DFT results

Calculations on VGdO₃ (space group #2) with r2SCAN+U yield an energy above the hull (EAH) of 163 meV/atom and a mass density of 6.78 g cm⁻³. In experiments on VGdO3 (perovskite, Pnma), the density is 7.41 g/cm³ (from unit-cell volume).
With HSE06, we obtain for Ba₄Ge₃O₁₀ (space group #139) (+1.5% [110] uniaxial strain, lateral dimensions fixed) a softest optical mode frequency at q = 0 (negative if unstable) of 64.05 cm-1.
With SCAN0, we obtain for Al₆P₃As₂Sb (space group #156) a calculated E_g of 1.86 eV.
Calculations on PdPt6 (space group R-3m) with PET-OMat-S (machine-learned potential) yield a volume per atom of 15.7 A^3/atom.
With r2SCAN+U, we obtain for NiAg₂F₄ (space group #55) a 44 component of the elastic stiffness tensor in Voigt notation of 17.5 GPa, a 55 component of the elastic stiffness tensor in Voigt notation of 15.3 GPa and a 66 component of the elastic stiffness tensor in Voigt notation of 22.2 GPa.
With r2SCAN, we obtain for Y2InAl2 (space group P4/mbm) a worst-axis ρ_0λ of 23.3 ×10⁻¹⁶ Ω m².
Calculations on an oxygen vacancy (V_{O}) in double perovskite NbAlSr₂O₆ with r2SCAN with HSE06 band edges yield a PL FWHM (300 K, hole capture, initial charge +1) of 0.67 eV.
With r2SCAN, we obtain for Au₂AgSr₂ (space group #71) a spectral width of the indefinite-permittivity range of 0.00 eV and an interband ε_2 averaged over 800–2500 nm of 30.